Calculated properties

MgTaPdAu in P4mm by r2SCAN => volume of the conventional unit cell (Z = 1) 66.28 Å³
Pb2Cr in I4/mmm, tetragonal by SevenNet-0 (machine-learned potential) (remark: not the ground state) => volume of the conventional unit cell (6 atoms) 157.6 Å³